First-principles data

According to HSE06, with r2SCAN's spin-orbit correction, Lu$_3$InO$_6$ (space group Ia$\bar{3}$) (wavelength: 193, thickness: 1200, diameter: 40, bias: 3, gap: HSE06, bands: semilocal) has a calculated bandgap of the photodiode absorber of 3.78 eV.

According to HSE06, with r2SCAN's spin-orbit correction, La$_2$Pd$_2$O$_5$ (space group P4$_2$/m) has a calculated bandgap of the photodiode absorber of 2.87 eV.